compound & space group & functional & result \\
\hline
wurtzite boron monoarsenide & P6$_3$mc & optB86b-vdW & conventional cell volume 55.54 Å³; number of atoms in the cell 4; volume per atom 13.88 Å³ \\
Br$_2$ErI & C2/m & r²SCAN+rVV10 & conventional cell volume (16 atoms) 582.2 Å³ \\
Ca$_2$ClInO$_3$ & P4/nmm & PBEsol & conventional cell volume (14 atoms) 222.1 Å³; volume per atom 15.86 Å³ \\
Ag$_2$Cu$_3$Sn & Amm2 & PET-OMat-S (machine-learned potential) & conventional cell volume 188.4 Å³; number of formula units Z 2 \\